Calculated properties

Ca2ScWO6 (space group P21/c), (001) surface, ending in 2 O over ScW, from the bulk band edges by r2SCAN+U → surface electron affinity 2.81 eV
α-MnMoO4-type CrVO4 (space group C2/m), (001) surface, ending in O (out of CrO) over V, from the bulk band edges by HSE06 → surface electron affinity 5.08 eV
(011̄2)-oriented 15R-ZnS surface, top layer half a layer of Zn, then S, Zn and S, from the bulk band edges by r2SCAN → surface electron affinity 3.61 eV; vs observed: ZnS (zincblende, F-43m): surface electron affinity = 3.9 eV
(1 1 0)-oriented monoclinic AuGeP surface (space group #5), top layer P, then Au, from the bulk band edges by HSE06 → surface electron affinity 4.86 eV
(1 1 1̄)-oriented monoclinic CaMg₅Se₆ surface (space group #12), top layer Se, then 2 Mg, from the bulk band edges by HSE06 → surface electron affinity 3.26 eV
(112̄0)-oriented hexagonal CaHgO₂ surface (space group #194), 7.1 Å thick film by HSE06 → surface electron affinity 1.95 eV
(0 0 1)-oriented orthorhombic CsFeBP₃O₁₁ surface (space group #62), top layer 2 O, then O, from the bulk band edges by r2SCAN+U → surface electron affinity 5.19 eV
(112̄0)-oriented hexagonal BaSn₃O₄ surface (space group #190), top layer BaO, then Sn, from the bulk band edges by r2SCAN → surface electron affinity 1.82 eV
(1 1 0)-oriented tetragonal ordered AlAs₀.₅P₀.₅ surface (space group #122), top layer Al₂AsP, then Al₂AsP, from the bulk band edges by HSE06 → surface electron affinity 3.83 eV
Hg2(H4TeO6)(H6TeO6)·2H2O (space group P-1), (-111) surface, ending in H over H, O and H2O2, from the bulk band edges by HSE06 → surface electron affinity 3.09 eV
(1 3 1)-oriented tri-α-PbO2-type ZnTa₂O₆ surface, top layer 2 O, then O, from the bulk band edges by HSE06 → surface electron affinity 4.05 eV
(0 0 1)-oriented orthorhombic CuGa₂O(SeO₃)₃ surface (space group #53), top layer O, then Se, from the bulk band edges by r2SCAN → surface electron affinity 4.86 eV